1. HfRh (Cmcm, no. 63): PBEsol+DMFT largest long-lived d-shell local moment in the paramagnetic state 0.000 μ_B, highest instantaneous on-site magnetic moment of the d electrons 1.211 μ_B, quasi-particle mass in units of the bare band mass 1.028
2. Ca3Zn4Sn4 (Immm, no. 71): DFT-r2SCAN absorption cross section per unit volume of a small sphere in water from 400 to 700 nm 10 μm²/μm³, absorption cross section per unit volume of a small sphere in water from 700 to 1350 nm 3.4 μm²/μm³